First-principles data

Compound  Symmetry  System  Functional  Remark  Result
SrScCu10  Pmmm  -  DFT (r2SCAN)  -  Sr 4d PDOS at EF (states/eV/Sr atom) 0.60; Sc 3d PDOS at EF (states/eV/Sc atom) 1.25; Cu 3d PDOS at EF (states/eV/Cu atom) 0.13
MnV2O5  Cmcm  at 600 K  r2SCAN+U  -  50% thermal conductivity accumulation frequency at 100 nm grain size 93 cm⁻¹; 90% thermal conductivity accumulation frequency at 100 nm grain size 328 cm⁻¹
BiIn2Te4  P4/nnc  electrons  HSE06 + SOC  -  thermopower at 600 K for a doping level of 1e+18 cm⁻³ -700 uV/K; thermopower at 600 K for a doping level of 1e+19 cm⁻³ -502 uV/K; thermopower at 600 K for a doping level of 1e+20 cm⁻³ -303 uV/K; thermopower at 600 K for a doping level of 1e+21 cm⁻³ -102 uV/K
Y3C4  P4/mnc  C and Y on each other's sites, charge: 0  DFT (r2SCAN)  ends as another defect, in which an exchanged atom lies far from the site that it was given  antisite pair formation energy (nearby sites) 4.44 eV
amorphous Hf56La23Al21 oxide  -  -  r2SCAN+rVV10  a learned potential made the glass  phonon heat capacity Cv(100 K) in the harmonic approximation 0.134 J/g·K; phonon heat capacity Cv(150 K) in the harmonic approximation 0.199 J/g·K; phonon heat capacity Cv(200 K) in the harmonic approximation 0.250 J/g·K; phonon heat capacity Cv(250 K) in the harmonic approximation 0.288 J/g·K; phonon heat capacity Cv(300 K) in the harmonic approximation 0.316 J/g·K; phonon heat capacity Cv(400 K) in the harmonic approximation 0.352 J/g·K
silver tetracyanoborate (AgBC4N4)  P-43m  -  DFT (r2SCAN)  -  largest linear electro-optic coefficient 0.41 pm/V; largest product of the cubed refractive index and the Pockels coefficient 1.57 pm/V; highest n³r normalized by the relative permittivity in the field direction 0.50 pm/V; RI 1.561
MnPd5Ag2  I4/mmm  -  DFT (r2SCAN)  -  abs. cross section per particle volume (small sphere in water, 400–700 nm) 17 μm²/μm³; abs. cross section per particle volume (small sphere in water, 700–1350 nm) 4.7 μm²/μm³
double perovskite Sr2AlSbO6  -  -  DFT (r2SCAN)  -  distance to the convex hull 0.0 meV atom⁻¹; cohesive energy 5.46 eV per atom; crystal density 5.94 g/cm3; formation energy with SOC -2.781 eV per atom
PtCu3  Pm-3m  point defect Rh_Pt, 1/8 substitution  DFT (r2SCAN)  -  lattice constant a 3.679 angstrom; average nearest-neighbor distance at the 12-coordinate dopant site 2.589 angstrom; relative change in volume per atom -0.372 %
WCu2Ni  P4/mmm  keeping the WRu2Ni lattice  PBEsol+SOC  -  magnetic moment per atom 0.49 μB/atom
Ba3MgGe2O8  P-3  -  r2SCAN shifted to the HSE06 gap  -  ordinary refractive index at 589 nm 1.84; nc(589 nm) 1.87
Sr2Cu3GaSn4  P-4m2  -  DFT (r2SCAN)  -  real relative permittivity (n² − k²) at 633 nm 1.9; dielectric loss factor ε″ at 633 nm wavelength 17
C5H6N4O  P21  -  r2SCAN+rVV10  -  me* (2° from a*) 4.3 m0; electron effective mass along b 8.6 m0; me* (2° from [001]) 10 m0
Ba2NF(0001) [R-3m]/YOF(0001) [R-3m]  -  -  r2SCAN+rVV10 with HSE06 band edges  -  valence band offset of Ba2NF with respect to YOF 4.13 eV; conduction band offset of Ba2NF with respect to YOF -0.692 eV
UBr2F2  C2/m  -  r2SCAN+rVV10  -  number of 6d electrons per uranium atom in filled states 1.4; normalized first moment of the occupied U 6d projected density of states about the VBM -4.46 eV; number of 5f electrons per uranium atom in filled states 2.7; normalized first moment of the occupied U 5f projected density of states about the VBM -0.84 eV; number of 4p electrons per bromine atom in filled states 5.2; normalized first moment of the occupied Br 4p projected density of states about the VBM -2.35 eV
LaTi2AlC  P4/mmm  -  PET-MAD-S 1.6 (machine-learned potential)  -  V/N 19.1 Å^3/atom